Simulation summary

Compound  Space group  Theory  Result
KBaP  F-43m  AFQMC  volume of the conventional unit cell (12 atoms) 438.6 Å³
SnGeSi  Imma  RPBE  volume of the conventional unit cell 332.1 Å³; number of atoms in the cell 12